Simulation summary

We ran r2SCAN meta-GGA on ZnGa2Se4 (Fd-3m) and found that its volume of the unit cell is 1225 Å³, its number of formula units Z is 8 and its volume per atom is 21.87 Å³.